MgBr2/BiITe van der Waals heterostructure by HSE06 with r²SCAN's spin-orbit shift -> theoretical E_g(top layer) 5.90 eV